DFT results

rhombohedral Ga$_{2}$SeS (R3m, No. 160)
functional: HSE06+D3
conventional cell volume (hexagonal axes, 12 atoms): 267.4 Å³

orthorhombic BeMn$_{2}$O$_{4}$ (Pnma, No. 62)
functional: r2SCAN+U
unit cell volume (Z = 4): 280.6 Å³

cubic CoRh$_{2}$S$_{4}$ (Fd$\bar{3}$m, No. 227)
functional: PET-OMat-S (machine-learned potential)
unit cell volume (Z = 8): 901.1 Å³

hexagonal Ta$_{2}$OsAl$_{3}$ (P6$_{3}$/mmc, No. 194)
functional: r2SCAN
conventional cell volume: 183.7 Å³
number of formula units Z: 2

tetragonal Nb$_{2}$VBi (P4/mmm, No. 123)
functional: HSE06
volume of the conventional unit cell: 73.31 Å³
number of formula units Z: 1
volume per atom: 18.33 Å³

rhombohedral Mn$_{2}$(PO$_{4}$)$_{3}$ (R$\bar{3}$, No. 148)
functional: r2SCAN+U
cell volume (hexagonal axes): 1214 Å³
number of atoms in the cell: 102

rhombohedral In$_{2}$S$_{3}$ (R$\bar{3}$c, No. 167)
functional: PBEsol
cell volume V (hexagonal axes, 30 atoms): 659.0 Å³

orthorhombic Sn$_{2}$S$_{3}$Te (Pmc2$_{1}$, No. 26)
functional: PBE+D3(BJ)
cell volume V: 300.5 Å³
number of atoms in the cell: 12
volume per atom: 25.04 Å³

orthorhombic TiO(OH)$_{2}$ (Amm2, No. 38)
functional: r2SCAN+rVV10
unit cell volume: 103.0 Å³
number of atoms in the cell: 12

orthorhombic Al$_{2}$Se$_{2}$Te (Immm, No. 71)
functional: vdW-DF3-opt2
unit-cell volume: 240.0 Å³
number of formula units Z: 2
volume per atom: 24.00 Å³

tetragonal ScPtAg$_{2}$ (P4/mmm, No. 123)
functional: r2SCAN
conventional cell volume: 69.68 Å³
number of atoms in the cell: 4

rhombohedral Ca$_{2}$HgO$_{3}$ (R$\bar{3}$m, No. 166)
functional: PBEsol
cell volume (hexagonal axes, Z = 3): 281.3 Å³